Simulation summary

formula, space group, theory, highest polar longitudinal optical phonon frequency [1/cm]
NbV3O8, Cm, r2SCAN+U and HSE06, 957
magnesium mercury sulfide Mg₂HgS₃, "Fdd2, No. 43", r2SCAN, 402
AlPSeZn, "R3m, No. 160", r2SCAN, 473
ordered W₀.₂₅Mo₀.₇₅SeS, "P3m1, No. 156", r2SCAN and r2SCAN+rVV10, 462
silver nickel fluoride AgNiF₃, "Cmcm, No. 63", r2SCAN+U and HSE06, 534
SnICl, Pnma, r2SCAN and r2SCAN+rVV10, 248
lead tin telluride PbSnTe₂, "R3m, No. 160", r2SCAN and r2SCAN+rVV10, 143
silver zinc aluminum selenide AgZn₂AlSe₄, "I4̄2m, No. 121", r2SCAN, 384
lithium propanoate, "P2₁/c, No. 14", r2SCAN and r2SCAN+rVV10, 3112
ordered Mg₀.₈Cd₀.₂S, "P3m1, No. 156", r2SCAN, 423
BaSrNF, R3m, r2SCAN, 481
BaYCuCoO5, P4mm, r2SCAN+U and HSE06, 666
Mg2ZnN2, C2/m, r2SCAN, 731
O₂S₂SnSr₂, "C2/m, No. 12", r2SCAN, 672
strontium scandium tantalum oxide Sr₂ScTaO₆, "C2/m, No. 12", r2SCAN, 749
ClDyMoO₄, "C2/m, No. 12", r2SCAN, 1003
alpha-O₄Sr₂V, -, PBEsol+U, 701
ordered Ba₀.₅Sr₀.₅SeO₄, "R3̄, No. 148", r2SCAN, 909
platinum(IV) selenide, "R3̄m, No. 166", r2SCAN and r2SCAN+rVV10, 230
silver vanadium selenide Ag₃VSe₄, "P4̄3m, No. 215", r2SCAN and r2SCAN+rVV10, 310
CsCd(NO2)3, R3, r2SCAN, 1400
KScHBP2O9, P-1, r2SCAN, 3697
yttrium silver selenide YAg₃Se₃, "R3̄, No. 148", r2SCAN, 204
ilmenite silver metaantimonate, "R3̄, No. 148", r2SCAN, 652